We ran r²SCAN on Hf3Ni3Sb4 (space group I-43d) and found that its Sb 5p orbital occupancy per atom is 3.7 and its occupied Sb 5p band centre relative to the VBM is -3.53 eV.

When WMoSe4 (space group Amm2) is calculated with rev-vdW-DF2, the E − E(P-6m2 order, 0% unlike pairs) is -1.091 meV/atom.

When Mg8Rh2Cu (space group C2/m) is calculated with r²SCAN, the rhodium electric field gradient (V_zz) is -0.87 ×10²¹ V/m², the asymmetry parameter of the electric field gradient at Rh is 0.85, the copper electric field gradient (V_zz) is -1.76 ×10²¹ V/m², the asymmetry parameter of the electric field gradient at Cu is 1, the absolute value of the nuclear quadrupole coupling constant of copper is 9.35 MHz and the highest-frequency Cu NQR line is 5.40 MHz.

When Cu2Al2TeS3 (space group C2) is calculated with r²SCAN+SOC, the intrinsic Seebeck coefficient at 900 K is -677 μV/K.

When hole carriers in NaAlO2 (space group Pna2_1) is calculated with r²SCAN+SOC, the S (600 K, doping 1e+18 cm⁻³) is 833 μV/K, the S (600 K, doping 1e+19 cm⁻³) is 634 μV/K, the S (600 K, doping 1e+20 cm⁻³) is 436 μV/K and the S (600 K, doping 1e+21 cm⁻³) is 238 μV/K.

Experimentally, AgInTe2 (I-42d) has a density of 6.12 g/cm³ (chalcopyrite, X-ray) and a cohesive energy of 2.68 eV per atom (heat of atomization). When AgInTe2 (space group I-42d) is calculated with r²SCAN+rVV10, the ρ is 5.93 g/cm^3, the signed distance to the hull of all other phases (positive above) is -20 meV/atom and the E_coh per atom is 3.03 eV per atom.

We ran r²SCAN on Sc4RhCu2In (space group R-3m) and found that its volume-normalized absorption cross section of a small nanosphere in water (400–700 nm) is 20 μm²/μm³ and its volume-normalized absorption cross section of a small nanosphere in water (700–1350 nm) is 8.2 μm²/μm³.

We ran MACE-MPA-0+D3(BJ) (machine-learned potential) on a sheet of Li2PtBr6 (space group P-31m) (1 layer) and found that its cleavage energy is 0.17 J/m2.

We ran HSE06 on Ti3Ru3Ni2Al2 (space group Amm2) and found that its theoretical band gap is 0.00 eV.

We ran r²SCAN+rVV10 on NaSbF4 (space group P2_1/c) and found that its F_vib including zero-point energy at 50 K is 44 meV/atom, its F_vib including zero-point energy at 100 K is 40 meV/atom, its F_vib including zero-point energy at 200 K is 24 meV/atom, its F_vib including zero-point energy at 298 K is -2 meV/atom, its F_vib including zero-point energy at 600 K is -120 meV/atom and its F_vib including zero-point energy at 1000 K is -336 meV/atom.

We ran HSE06+SOC on hole carriers in CaAsO3 (space group P-1) and found that its maximum power factor divided by relaxation time at 300 K is 8.4 ×10¹⁰ W/(m K² s), its maximum power factor divided by relaxation time at 600 K is 11 ×10¹⁰ W/(m K² s) and its maximum power factor divided by relaxation time at 900 K is 11 ×10¹⁰ W/(m K² s).

We ran r²SCAN shifted to the HSE06 gap on MgHgS2 (space group P3m1) and found that its theoretical energy difference ΔE (absorption onset minus band gap) is 0.05 eV, its optical absorption edge at 10 μm⁻¹ (direct transitions only) is 3.04 eV, its direct contribution to the absorption coefficient at 589 nm is 3.9 per μm and its ideal PCE at 0.5 μm absorber thickness (direct transitions only) is 25.6 %.

We ran r²SCAN on Rb2MgH2F2 (space group I4/mmm) and found that its energy above hull (E_hull) is 21 meV/atom, its E_coh per atom is 3.20 eV per atom and its ρ is 3.42 g/cm^3.

When Ti6Al2P (space group P-62m) is calculated with PBEsol, the mean atomic volume is 15.8 Å³/atom.

We ran r²SCAN+U+rVV10 on Fe(OH)Cl (space group P2_1/c) and found that its largest magnetic moment from the spin density integrated over an atomic sphere is 3.41 μ_B and its energy change from the most favourable altermagnetic order to the most favourable competing order is -0.3 meV per magnetic atom.

When MgPdIn (space group F-43m) is calculated with r²SCAN+rVV10, the theoretical band gap is 0.00 eV.

We ran r²SCAN+rVV10 on CuCd2GaSe4 (space group I-42m) and found that its electron DOS mass m_de is 0.081 m₀, its effective density of states in the conduction band at 300 K is 5.8e+17 cm^-3, its energy offset of the second conduction band from the first is 2.03 eV, its hole effective mass m_p* is 1.1 m₀, its m_dh* is 1.8 m₀ and its effective density of states for holes at T = 300 K is 6e+19 cm^-3.

When a neutral Sc-on-Y antisite in YScSe2 (space group P-3m1) (36-atom cell) is calculated with r²SCAN, the avg. 1NN radial relaxation around the defect (+ outward, − inward) is -0.062 Å and the largest displacement of a host atom is 0.063 Å.

When KLaO2 (space group P63/mmc) is calculated with HSE06, the theoretical minimum direct energy gap is 5.304 eV.

We ran r²SCAN+rVV10 on CaB2Se6 (space group Cmce) and found that its in-plane electron effective mass is 1.4 m₀, its electron DOS mass m_de is 1.6 m₀, its effective density of states in the conduction band at 300 K is 4.9e+19 cm^-3, its energy offset of the second conduction band from the first is 0.03 eV, its hole effective mass m_p* is 0.54 m₀ and its hole eff. mass (in-plane) is 0.58 m₀.

We ran r²SCAN+U+rVV10 on CoTeO4 (space group P2/m) (at 600 K) and found that its lattice thermal conductivity κ_L is 6.7 W m-1 K-1, its κ_L (isotopically pure) is 6.7 W m-1 K-1, its κ_L at 100 nm grain size is 5.2 W m-1 K-1, its lattice heat diffusivity is 2.1 mm²/s, its heat capacity at constant volume (C_v) is 3.17 MJ/(m³ K) and its mode-heat-capacity-weighted average anharmonic linewidth as a percentage of frequency is 4.0.

We ran r²SCAN on Ni4S (space group P-42_1c) and found that its absolute value of the nuclear quadrupole coupling constant of sulfur is 1.69 MHz and its highest-frequency S NQR line is 0.844 MHz.

We ran r²SCAN on HfMn2Al5 (space group I4/mmm) and found that its minimum manganese–aluminum bond distance d_min is 2.57 Å and its minimum hafnium–aluminum bond distance d_min is 2.80 Å.

When a dilute Y solute in θ-CuAl2 (space group I4/mcm) is calculated with r²SCAN (remark: it replaces Al), the enthalpy of solution at saturation is 1.70 eV and the ΔV on adding the solute is 15.3 Å³ per solute atom.

When alpha-Gd2NCl3 (at 300 K) is calculated with r²SCAN, the lattice thermal conductivity κ_L is 1.8 W m-1 K-1, the κ_L (isotopically pure) is 1.8 W m-1 K-1, the κ_L at 100 nm grain size is 1.6 W m-1 K-1, the lattice heat diffusivity is 1.1 mm²/s, the heat capacity at constant volume (C_v) is 1.66 MJ/(m³ K) and the mode-heat-capacity-weighted average anharmonic linewidth as a percentage of frequency is 3.8.

We ran r²SCAN+U on Mn3Sb(PO4)4 (space group Pm) and found that its largest magnetic moment from the spin density integrated over an atomic sphere is 4.20 μ_B.

We ran r²SCAN on K3YbV2O8 (space group P-3m1) and found that its avg. Bader charge (K) is 0.87 e, its avg. Bader charge (Yb) is 2.21 e, its avg. Bader charge (V) is 2.24 e and its avg. Bader charge (O) is -1.16 e.

When Li3AlSb2 (space group Ibam) is calculated with r²SCAN, the r2SCAN E_g w/o SOC is 0.40 eV.

We ran r²SCAN+rVV10 on RbGd2CuSe4 (space group Cmcm) and found that its average phonon frequency of the Rb atoms is 87 cm^-1, its average phonon frequency of the Gd atoms is 103 cm^-1, its average phonon frequency of the Cu atoms is 117 cm^-1 and its average phonon frequency of the Se atoms is 140 cm^-1.

We ran r²SCAN on SrCaSnO4 (space group Cmcm) and found that its mean atomic volume is 14.4 Å³/atom.

We ran HSE06+SOC on CaAl2Si2 (space group P-3m1) and found that its intrinsic Seebeck coefficient at 300 K is -41 μV/K, its intrinsic Seebeck coefficient at 600 K is -50 μV/K and its intrinsic Seebeck coefficient at 900 K is -51 μV/K.

When C12H9CdCl2N3 (space group P-1) is calculated with r²SCAN+rVV10, the H 1s orbital occupancy per atom is 0.7, the occupied H 1s band centre relative to the VBM is -6.11 eV, the Cl 3p orbital occupancy per atom is 5.7 and the occupied Cl 3p band centre relative to the VBM is -1.63 eV.